Simulation summary

Q: What does the study of a defect (r2SCAN, against HSE06's band edges) give for the Coᵢ defect in Ca₂ZrO₄ (space group Pbam, orthorhombic)?
A: The mid-gap defect formation energy in the most favourable chemical-potential limit is 3.18 eV and the interstitial formation energy at mid-gap (elemental reference) is 3.18 eV.

Q: What does the study of a defect (r2SCAN, against HSE06's band edges) give for the Ti_Pd defect in vysotskite (PdS)?
A: The mid-gap defect formation energy in the most favourable chemical-potential limit is -0.49 eV.

Q: What does the study of a defect (r2SCAN, against HSE06's band edges) give for the Niᵢ defect in GaAl₃O₆ (space group R3̄, rhombohedral)?
A: The mid-gap defect formation energy in the most favourable chemical-potential limit is 3.73 eV and the interstitial formation energy at mid-gap (elemental reference) is 3.73 eV.

Task: estimate the the study of a defect (r2SCAN, against HSE06's band edges) result for interstitial O in Cu4Sn7S16 (space group R3m).
Answer: mid-gap defect formation energy in the most favourable chemical-potential limit 1.76 eV and interstitial formation energy at mid-gap (elemental reference) -0.80 eV

Task: estimate the the study of a defect (r2SCAN+rVV10, against HSE06's band edges) result for interstitial H in Zn4TeSe3 (space group P3m1).
Answer: mid-gap defect formation energy in the most favourable chemical-potential limit 2.22 eV

Task: estimate the the study of a defect (r2SCAN+rVV10, against HSE06's band edges) result for the Sᵢ defect in BiSbTe₃ (space group P2/m, monoclinic).
Answer: mid-gap defect formation energy in the most favourable chemical-potential limit 1.48 eV and interstitial formation energy at mid-gap (elemental reference) 1.12 eV

Task: estimate the the study of a defect (r2SCAN, against HSE06's band edges, with one trapped carrier's self-interaction removed) result for the Va_Sr defect in calcium ferrite-type SrIn₂O₄.
Answer: mid-gap defect formation energy in the most favourable chemical-potential limit 1.97 eV

Task: estimate the the study of a defect (r2SCAN, against HSE06's band edges) result for the B_Si defect in HP3-SiS₂.
Answer: mid-gap defect formation energy in the most favourable chemical-potential limit 0.48 eV

Task: estimate the the study of a defect (r2SCAN+rVV10, against HSE06's band edges) result for interstitial H in InGa4As5 (space group P21).
Answer: mid-gap defect formation energy in the most favourable chemical-potential limit 2.11 eV

Task: estimate the the study of a defect (r2SCAN, against HSE06's band edges) result for the Co_Zn defect in ZnInGaO₄ (space group R3m, rhombohedral).
Answer: mid-gap defect formation energy in the most favourable chemical-potential limit -0.33 eV

Task: estimate the the study of a defect (r2SCAN+rVV10, against HSE06's band edges) result for the Hᵢ defect in WAs₂Te₂ (space group P3m1, trigonal).
Answer: mid-gap defect formation energy in the most favourable chemical-potential limit 1.31 eV

Task: estimate the the study of a defect (r2SCAN, against HSE06's band edges) result for the Fᵢ defect in InAl₂P₃ (space group Cc, monoclinic).
Answer: mid-gap defect formation energy in the most favourable chemical-potential limit 1.79 eV and interstitial formation energy at mid-gap (elemental reference) -2.88 eV

Q: What does the study of a defect (r2SCAN+rVV10, against HSE06's band edges, with one trapped carrier's self-interaction removed) give for the Ca_Y defect in Y₂Pd₂O₇ (space group Fd3̄m, cubic)?
A: The mid-gap defect formation energy in the most favourable chemical-potential limit is 1.46 eV.

Q: What does the study of a defect (r2SCAN, against HSE06's band edges) give for the Hᵢ defect in Ba₃HfO₅ (space group Amm2, orthorhombic)?
A: The mid-gap defect formation energy in the most favourable chemical-potential limit is 0.19 eV.

Task: estimate the the study of a defect (r2SCAN+rVV10, against HSE06's band edges) result for the Pb_Bi defect in BiS₂ (space group C2/m, monoclinic).
Answer: mid-gap defect formation energy in the most favourable chemical-potential limit 0.05 eV

Q: What does the study of a defect (r2SCAN, against HSE06's band edges) give for the Hᵢ defect in RhSb₂ (space group P2₁/c, monoclinic)?
A: The mid-gap defect formation energy in the most favourable chemical-potential limit is 1.37 eV.

Task: estimate the the study of a defect (r2SCAN, against HSE06's band edges) result for the Hᵢ defect in Be₃ZnPo₄ (space group Pmn2₁, orthorhombic).
Answer: mid-gap defect formation energy in the most favourable chemical-potential limit 1.22 eV